With r2SCAN with HSE06 band edges, we obtain for a Cu vacancy in LaBiCu2O2Se2 [P4mm, tetragonal] (in the growth that favours it most) a defect formation energy of the 0 charge state for EF at the valence band edge of 0.64 eV and a defect formation energy of the -1 charge state for EF at the valence band edge of 0.65 eV.

Calculations on LuScSe4 [P4mm, tetragonal] (1 + 1 superlattice) with HSE06 hybrid DFT yield an average DOS within approximately ±0.4 eV of the Fermi level of 0.122 states/eV per atom.

With r2SCAN+U+rVV10, we obtain for CsTlFe2Br8 [P-1, triclinic] a me*[100] of 9.6 mₑ.

With a learned potential, we obtain for amorphous Ge12Sb12Se76 a mass density ρm of 4.405 g/cc and an atom density of 31.831 atoms/nm³.

With MACE-MPA-0 (machine-learned potential), we obtain for Rb4LiI5 [R-3m, rhombohedral] a min. optical phonon freq. at Γ (imag. as negative) of -86.60 cm^-1.

With r2SCAN meta-GGA, we obtain for cubic K2LiAlF6 [Fm-3m, cubic] a static relative permittivity of 6.9.

With PET-OMAD-S (machine-learned potential), we obtain for Cu5Zn4Ga [P4/mmm] (remark: without LO-TO splitting) a highest phonon wavenumber at q = 0 (without LO–TO splitting) of 204 cm^-1.

With r2SCAN meta-GGA, we obtain for interstitial Li in amorphous Al3O3N (mean over sites) (remark: the same calculation in HSE06 failed its lab check in oxides; a learned potential made the glass) a trap level Et − Ev (+1/0) of 3.82 eV.

Calculations on La2Ir2In [C2/c, monoclinic] with r2SCAN meta-GGA yield a wavelength of the dip in R(λ) of 480 nm and a R at the reflectance dip of 47 %.

Calculations on C on Ga's site next to a vacancy of Ga in wurtzite GaN [P63mc] with HSE06 hybrid DFT yield a trap level Et − Ev (−1/−2) of 1.97 eV and a trap depth Ec − Et (−1/−2) of 1.22 eV.

Calculations on Sc2Pt8P [P4/mmm, tetragonal] (at 1.5 GPa) with r2SCAN meta-GGA yield a dilatation ΔV/V of -0.661 %.

With PBEsol+DMFT, we obtain for ScMnNi4 [F-43m, cubic] a calculated bandgap of 0.00 eV.

Calculations on hexagonal graphite (carbon) (at 600 K) with r2SCAN+rVV10 yield a frequency ω at which the normalized cumulative κL reaches 50% of 365 cm^-1 and a frequency ω at which the normalized cumulative κL reaches 90% of 757 cm^-1.

With r2SCAN+U, we obtain for BaSrCoWO6 [R3m] an electron occupation of the 2p subshell per oxygen atom of 5.1 and an occupied O 2p band centre relative to the VBM of -2.83 eV.

With r2SCAN+U, we obtain for NaMnCrF6 [P321, trigonal] an electron occupation of the 3d subshell per manganese atom of 5.1, an occupied Mn 3d band centre relative to the VBM of -1.63 eV, an electron occupation of the 3d subshell per chromium atom of 3.9, an occupied Cr 3d band centre relative to the VBM of -2.55 eV, an electron occupation of the 2p subshell per fluorine atom of 5.7 and an occupied F 2p band centre relative to the VBM of -4.23 eV.

Calculations on Sr3Ta4O12 [Im-3, cubic] with r2SCAN meta-GGA yield a minimum Ta–O interatomic distance of 2.00 Å and a minimum Sr–O interatomic distance of 2.76 Å.

With r2SCAN+D3(BJ), we obtain for a 2D sheet of W5S7Se3 [Cm, monoclinic] (2 layers) (remark: doubtful) a VBM depth below vacuum of 5.21 eV.

Calculations on C10H14Cd2Cl4CuN4O8 [P-1, triclinic] with r2SCAN+rVV10 yield a mean Bader effective charge QB of Cl of -0.66 e.

Calculations on triniobium germanide [P42/n, tetragonal] with r2SCAN meta-GGA yield a mean Bader basin volume V_Bader of Nb of 17.0 Å^3 and a mean Bader basin volume V_Bader of Ge of 18.9 Å^3.

With r2SCAN+rVV10, we obtain for the LaOCl(001)/Rh(100) interface (remark: this method missed its lab check) an out-of-plane static permittivity of the film's bulk crystal of 10.5 and a bulk high-frequency dielectric constant of the film material along the film normal of 3.95.

With r2SCAN+rVV10, we obtain for the 121Sb Mössbauer parameters of C12H10Br3N2Sb [P-1, triclinic] a δ(Sb) relative to InSb of -8.66 mm/s, a Mössbauer quadrupole coupling of antimony of 5.80 mm/s, an EFG Vzz (Sb) of 13.2 ×10²¹ V/m² and a quadrupole asymmetry parameter for antimony of 0.99.

Calculations on AgPd2F6 [P42/mnm] with r2SCAN meta-GGA yield a mh (∥ ab) of 3.1 mₑ.

With HSE06 hybrid DFT, we obtain for Gd2NiO4 [I4/mmm, tetragonal] a calculated bandgap of 2.73 eV.

Calculations on CuCdAlTe3 [Cm, monoclinic] with DD-r2SCANH with spin-orbit coupling yield a smallest vertical gap relative to the band gap Eg, both from DD-r2SCANH of 0.00 eV.

Calculations on Cr2GeC MAX phase [P63/mmc] with r2SCAN meta-GGA yield an EFG Vzz (Cr) of 0.26 ×10²¹ V/m², a quadrupole asymmetry parameter for chromium of 0.00, a Cr quadrupolar coupling magnitude of 0.928 MHz, a highest nuclear quadrupole resonance frequency of chromium of 0.464 MHz, an EFG Vzz (Ge) of -19.3 ×10²¹ V/m² and a quadrupole asymmetry parameter for germanium of 0.00.

Calculations on rhombohedral antimony(III) iodide with HSE06 hybrid DFT yield a calculated lowest direct bandgap of 2.61 eV, a calculated band gap with SOC of 2.16 eV and a calculated direct band gap with SOC of 2.26 eV. In the lab, it shows a band gap of 2.2 eV and a band gap of 2.3 eV.

Calculations on Sr3Fe2O5 [Immm, orthorhombic] (start: r²SCAN+U) with G0W0 from r2SCAN+U yield an Eg (G₀W₀ on r²SCAN+U) of 1.84 eV, a minimum spin-conserving direct band gap (G0W0 on r2SCAN+U) of 1.88 eV, an energy separation between spin-up and spin-down conduction band minima from single-shot GW on r2SCAN+U of 0.00 eV and an energy separation between the spin-up and spin-down VBMs in one-shot GW starting from r2SCAN+U of 0.00 eV.

With r2SCAN meta-GGA, we obtain for Zr2ZnN [R-3m, rhombohedral] an imaginary dielectric function ε2 (interband only) at 0.5 eV of 6.9, an imaginary dielectric function ε2 (interband only) at 0.75 eV of 18, an imaginary dielectric function ε2 (interband only) at 1 eV of 30, an imaginary dielectric function ε2 (interband only) at 1.25 eV of 35, an imaginary dielectric function ε2 (interband only) at 1.5 eV of 27 and an imaginary dielectric function ε2 (interband only) at 2 eV of 24.

With r2SCAN meta-GGA, we obtain for CuGa2SeS3 [P1, triclinic] a log-log slope of magnetic moment versus volume of 2.96 and an inverse volume compressibility of 36.8 GPa.

With r2SCAN meta-GGA, we obtain for Ti3Pt5 [Fmmm, orthorhombic] a density of states at the Fermi energy of 0.45 per eV per atom.

With r2SCAN meta-GGA, we obtain for a Ba4PtTi2O10(001) slab [Cmce, orthorhombic] (half a layer of O termination above TiO2, from the bulk band edges) a conduction band minimum below the vacuum level of 2.92 eV.

Calculations on the (101) surface of ScTi2Cu4 [I4/mmm] (ending in Cu over Ti) with r2SCAN meta-GGA yield a direction-averaged surface stress (tensile positive) of 1.7 N/m.